Calculated properties

Task: estimate the DFT (r2SCAN) result for K3Mo4O12 (P4/mmm).
Answer: density 4.89 g/cm³, cohesive energy 5.31 eV/atom and states at Fermi level 0.197 per eV per atom

Task: estimate the DFT (r2SCAN) result for monoclinic K4P2S6 (C2/m).
Answer: density 1.93 g/cm³, energy above competing phases 29 meV/atom and cohesive energy 3.42 eV/atom

Q: What does r²SCAN+rVV10 give for orthorhombic Tl2Cu2SnSe4 (Ccce) (no spin)?
A: The density is 7.22 g/cm³ and the cohesive energy is 3.38 eV/atom.

Task: estimate the r²SCAN+U result for tetragonal MnTiO4 (I4_1md).
Answer: density 4.68 g/cm³

Q: What does r²SCAN+rVV10 give for triclinic PdICl (P-1)?
A: The density is 5.27 g/cm³, the energy above competing phases is 37 meV/atom and the cohesive energy is 2.86 eV/atom.

Q: What does DFT (r2SCAN) give for MoTc (Pm-3m)?
A: The density is 10.73 g/cm³, the energy above competing phases is 69 meV/atom, the cohesive energy is 5.88 eV/atom and the states at Fermi level is 1.12 per eV per atom.

Task: estimate the DFT-PBE result for orthorhombic SrAsBr (Pnma).
Answer: density 4.74 g/cm³, energy above competing phases 48 meV/atom and cohesive energy 3.40 eV/atom

Q: What does r²SCAN+rVV10 give for orthorhombic BaRhSb2 (Cmcm)?
A: The density is 7.44 g/cm³, the energy above competing phases is -10 meV/atom, the cohesive energy is 4.30 eV/atom and the states at Fermi level is 0.43 per eV per atom.

Q: What does DFT (r2SCAN) give for rhombohedral TlNbWO6 (R3m)?
A: The density is 7.60 g/cm³, the energy above competing phases is 105 meV/atom and the cohesive energy is 5.97 eV/atom.

Q: What does r²SCAN+rVV10 give for orthorhombic CrSeBr (Pmmn)?
A: The density is 4.94 g/cm³, the energy above competing phases is 0 meV/atom and the cohesive energy is 3.59 eV/atom.

Q: What does r²SCAN+rVV10 give for monoclinic YCuCdP2 (P2_1/m)?
A: The density is 5.70 g/cm³ and the cohesive energy is 4.18 eV/atom.

Task: estimate the r²SCAN+U result for orthorhombic FeOBr (Pmmn).
Answer: density 4.47 g/cm³ and energy above competing phases 11 meV/atom

Task: estimate the DFT (r2SCAN) result for tetragonal Li2Pd2In (P4_12_12).
Answer: density 7.54 g/cm³, energy above competing phases 89 meV/atom, cohesive energy 3.21 eV/atom and states at Fermi level 0.37 per eV per atom

Task: estimate the r²SCAN+rVV10 result for orthorhombic SnCl2F2 (Cmce).
Answer: density 3.37 g/cm³ and cohesive energy 3.54 eV/atom

Q: What does DFT (r2SCAN) give for orthorhombic Ca2TiO4 (Pmc2_1)?
A: The density is 3.66 g/cm³, the energy above competing phases is 43 meV/atom and the cohesive energy is 6.23 eV/atom.

Q: What does DFT-PBE give for hexagonal LaSb (P6_3/mmc)?
A: The density is 5.95 g/cm³, the energy above competing phases is 148 meV/atom, the cohesive energy is 4.59 eV/atom and the states at Fermi level is 0.11 per eV per atom.
In the lab, LaSb (Fm-3m) shows a cohesive energy of 913 kJ/mol (heats of formation).